Calculated properties

Cu$_2$Pt$_9$Mn (P4/mmm, tetragonal) by r²SCAN => nearest neighbours (Pt–Cu) 2.72 Å, nearest neighbours (Pt–Pt) 2.73 Å, nearest neighbours (Mn–Pt) 2.74 Å
TiZn$_6$O$_8$ (Fm$\bar{3}$m, cubic) by SevenNet-l3i5 (machine-learned potential) => lowest optical phonon at the zone centre (negative if imaginary) 39.18 cm⁻¹
BaSrFe2O6 (P4/mmm), spins parallel by PBEsol => magnetic moment 0.68 μB per atom
Nb6VAu (Cmmm) by r²SCAN => shear modulus 48.0 GPa, Young's modulus 132 GPa, Poisson ratio 0.38, density 9.67 g/cm³, hydrostatic bulk modulus 177 GPa, universal anisotropy index 0.39
In$_3$Ir$_2$TiZr$_2$ (Amm2, orthorhombic) by optB86b-vdW (remark: doubtful: it includes the strain energy of another functional's geometry) => formation energy -0.59 eV per atom
GaMgAgTe$_3$ (Cm, monoclinic) by HSE06 with spin–orbit coupling => undoped Seebeck coefficient (600 K) -326 μV/K, undoped Seebeck coefficient (900 K) -226 μV/K
SrGeN$_2$ (C2/c, monoclinic) by r²SCAN => formation energy -0.73 eV per atom
Sr$_4$SbNSe (I4mm, tetragonal) by HSE06 => calculated least direct gap 1.70 eV, density 4.49 g/cm³
BaAuIn (P-62m) by r²SCAN => elastic constant (C11) 46.2 GPa, elastic constant (C12) 26.0 GPa, elastic constant (C13) 42.4 GPa, elastic constant (C33) 65.3 GPa, elastic constant (C44) 27.1 GPa
NpOSe (P4/nmm, tetragonal), neutral Vac$_{\mathrm{O}}$, 24-atom cell, from the pure elements by PBEsol (remark: doubtful) => formation energy 4.83 eV
L10 NiCo (P4/mmm, tetragonal) by PBEsol => plasma energy (carriers by spin, majority) 5.5 eV, states at Fermi level (carriers by spin, majority) 0.15 per eV per atom, electron phonon coupling lambda (carriers by spin, majority) 0.062, transport electron phonon coupling (carriers by spin, majority) 0.061, plasma energy (carriers by spin, minority) 4.2 eV, states at Fermi level (carriers by spin, minority) 0.87 per eV per atom
Li2EuGeS4 (I-42m) by HSE06+D3 (remark: in its own antiferromagnetic order) => magnetic moment 0.00 μB per atom
Hf5MoCo4 (P4/mmm), +4.5% shear strain between [100] and [001] by PBEsol => density of states within about 0.2 eV of the Fermi level 0.913 states/eV per atom, spin polarisation near the Fermi level 1.62 %, largest spin moment on one atom 0.619 μB, energy relative to the unstrained cell 5.422 meV/atom, shear stress 2.509 GPa
CrTeBr (P3m1, trigonal) by r²SCAN with spin–orbit coupling => magnetic anisotropy constant -2.92 MJ/m³, magnetic anisotropy energy -1.5 meV per magnetic atom, spin magnetisation 0.44 T
body-centered cubic K(111) grown on 3C-Ag(111) by r²SCAN+rVV10 => work of separation 0.957 J/m², shortest distance across 3.11 Å, contact potential -2.22 eV
Pd8Si2Se (C2/m) by r²SCAN => states at the Fermi level 0.32 per eV per atom